First-principles data

| crystal | space group | method | result |
|---|---|---|---|
| monoclinic K2CeCu2Se4 | C2/m, #12 | r2SCAN+rVV10 | conventional cell volume (18 atoms) 444.4 Å³ |
| monoclinic Y4Ag4Se3STe4 | Pm, #6 | HSE06 | unit cell volume 430.3 Å³; number of formula units Z 1 |
| BaCu | R-3m | r2SCAN+rVV10 | cell volume V (hexagonal axes) 418.2 Å³; number of formula units Z 6 |
| triclinic In2AlP2As | P1, #1 | PBEsol | volume of the conventional unit cell (6 atoms) 146.5 Å³ |
| monoclinic ZnAl2Se2S2 | C2, #5 | r2SCAN+rVV10 | cell volume 310.1 Å³; number of atoms in the cell 14 |
| Ti3Sn | Pm-3m | r2SCAN | volume of the conventional unit cell (Z = 1) 73.68 Å³ |
| cubic HfO2 | Fm-3m | SCAN | unit cell volume (12 atoms) 126.4 Å³ |
| orthorhombic BaGe | Cmcm, #63 | r2SCAN | volume of the conventional unit cell (8 atoms) 264.8 Å³; volume per atom 33.10 Å³ |
| epsilon-TaN | P-62m, #189 | PBE | unit cell volume 69.12 Å³; number of atoms in the cell 6; volume per atom 11.52 Å³ |
| trigonal SnNbAsO6 | P312, #149 | MACE-MPA-0 (machine-learned potential) | conventional cell volume (Z = 1) 111.8 Å³ |
| triclinic Cu3Cd6In3Sn2S14 | P1, #1 | r2SCAN+rVV10 | volume of the unit cell 1308 Å³; number of atoms in the cell 56 |
| tetragonal LiY2Sc3Si2Te | I4/mmm, #139 | r2SCAN | volume of the unit cell 830.5 Å³; number of formula units Z 4 |
| tetragonal SrAg2Zn2 | P4/nmm, #129 | PBEsol | unit-cell volume (10 atoms) 210.8 Å³; volume per atom 21.08 Å³ |
| NaCdAs | P-6m2 | r2SCAN | unit cell volume 79.23 Å³; number of atoms in the cell 3 |
| monoclinic GeAs2S5 | P21, #4 | r2SCAN+D4 | unit-cell volume 458.7 Å³; number of formula units Z 2 |
| orthorhombic GaAlAs2 | Pmc21, #26 | LDA | unit-cell volume 178.1 Å³; number of atoms in the cell 8 |
| HfZrO4 | Cmmm | MACE-MPA-0 (machine-learned potential) | volume of the conventional unit cell 156.5 Å³; number of atoms in the cell 12 |
| cubic AgRu3 | Pm-3m, #221 | PET-OMat-S (machine-learned potential) | volume of the conventional unit cell (4 atoms) 58.51 Å³; volume per atom 14.63 Å³ |
| tetragonal Rh5CuGa4 | P4/mmm, #123 | r2SCAN | unit cell volume 133.5 Å³; number of atoms in the cell 10; volume per atom 13.35 Å³ |
| hexagonal KGa2Mo6N9 | P-6, #174 | r2SCAN | volume of the unit cell (Z = 1) 216.7 Å³; volume per atom 12.04 Å³ |
| PdNiSi4 | R-3m | LDA | unit cell volume (hexagonal axes, Z = 3) 255.6 Å³ |
| Ag | - | SCC-DFTB (tight binding) | unit cell volume (4 atoms) 77.04 Å³ |
| orthorhombic Cu2SnTe3 | Imm2, #44 | r2SCAN | unit-cell volume (12 atoms) 344.5 Å³; volume per atom 28.71 Å³ |
| rhombohedral LiLa2FeO6 | R-3, #148 | r2SCAN+U | unit cell volume (hexagonal axes) 338.1 Å³; number of atoms in the cell 30; volume per atom 11.27 Å³ |
| orthorhombic ZrCoGe | Pnma, #62 | r2SCAN+rVV10 | unit-cell volume 182.5 Å³; number of formula units Z 4; volume per atom 15.21 Å³ |
| orthorhombic K3RbF4 | Cmmm, #65 | PBEsol | volume of the conventional unit cell 312.7 Å³; number of formula units Z 2; volume per atom 19.54 Å³ |
| orthorhombic HgGeS | Imm2, #44 | r2SCAN+rVV10 | unit-cell volume (Z = 4) 298.9 Å³ |
| ramsdellite TiO2 | Pnma, #62 | r2SCAN | unit-cell volume 136.7 Å³; number of formula units Z 4 |
| monoclinic Sc2CoSi2 | C2/m, #12 | r2SCAN | unit-cell volume (Z = 4) 321.0 Å³ |
| orthorhombic Ba3MgCd5As6 | Pnma, #62 | HSE06+D3 | unit cell volume (60 atoms) 1536 Å³ |
| α-CuV2O6 | - | r2SCAN+U+rVV10 | volume of the conventional unit cell 96.39 Å³; number of atoms in the cell 9; volume per atom 10.71 Å³ |
| Y2ZnSe4 | Fd-3m | r2SCAN+rVV10 | unit cell volume (56 atoms) 1486 Å³ |